BiCu3O2(SeO3)2Cl [Pmmn] was studied in r2SCAN+rVV10, where its magnetization equals 0.16 T. Within r²SCAN, EuAmZr2O7 [#74] is found to have a magnetization of 0.93 T and a DOS spin polarization at EF of 100 %. Ru7IrO16 [Immm] was studied in r²SCAN, where its magnetization equals 0.029 T and its DOS spin polarization at EF equals -6 %. Within r²SCAN, Sr3RhRu2O9 [#164] is found to have a magnetization of 0.37 T and a DOS spin polarization at EF of -43 %. CrCoNi3 [#11] was studied in r²SCAN, where its magnetization equals 0.68 T and its DOS spin polarization at EF equals -47 %.